Formula	Space group	Case	Method	Mean Hubbard parameter U from linear-response calculations [eV]	Mean linear-response V (metal–ligand) [eV]	Fraction of d character at the top of the valence band in PBEsol+U+V [%]
Fe3CrO6	R-3	element: Fe	PBEsol+U+V	6.13	1.04	17
Ca4FeO5	Cm, no. 8	element: Fe	PBEsol+U+V	6.57	0.74	25
Fe2TiO5	P-1, no. 2	element: Fe	PBEsol+U+V	6.20	1.11	13
scacchite (MnCl2)	R-3m, no. 166	element: Mn	PBEsol+U+V	4.97	0.00	19
Co2SiO4	I-42d, no. 122	element: Co	PBEsol+U+V	7.60	1.19	14
Mg2NiCo2O5	P-1, no. 2	element: Co	PBEsol+U+V	6.87	0.62	16